Computed values

Task: estimate the DFT (PBE) result for orthorhombic Ba₂CoPd₄Al₄ (space group Cmce).
Answer: unit cell volume (44 atoms) 893.6 Å³ and volume per atom 20.31 Å³

Task: estimate the HSEsol result for hexagonal CsAcS₂ (space group P6₃/mmc).
Answer: volume of the unit cell 270.6 Å³ and number of formula units Z 2

Task: estimate the DFT (r2SCAN) result for Ba3Cd4Zn6Al2 (space group I4/mmm).
Answer: volume of the conventional unit cell 718.5 Å³ and number of formula units Z 2

Q: What does DFT (r2SCAN) give for triclinic Bi₂TeS₃ (space group P1)?
A: The unit cell volume is 370.3 Å³, the number of formula units Z is 2 and the volume per atom is 30.86 Å³.

Task: estimate the DFT (PBEsol) result for hexagonal InTaC₂ (space group P6₃mc).
Answer: unit cell volume (Z = 2) 120.5 Å³

Task: estimate the MACE-MPA-0 (machine-learned potential) result for orthorhombic TiZrGe (space group Cmcm).
Answer: unit-cell volume 219.9 Å³ and number of formula units Z 4

Task: estimate the r2SCAN+U result for LiMnO2 (space group Pmmn).
Answer: conventional cell volume 73.68 Å³, number of atoms in the cell 8 and volume per atom 9.210 Å³

Q: What does DFT (PBEsol) give for tetragonal Ag₈Pb (space group I4/mmm)?
A: The cell volume V (18 atoms) is 319.6 Å³.